| Compound | Symmetry | Method | Result |
|---|---|---|---|
| BNH5I | Cmc21 | LDA | unit cell volume 351.4 Å³; number of atoms in the cell 32; volume per atom 10.98 Å³ |
| InN5Sc3Y | #160 | PET-MAD-S 1.6 (machine-learned potential) | volume of the unit cell (hexagonal axes, Z = 3) 365.3 Å³; volume per atom 12.18 Å³ |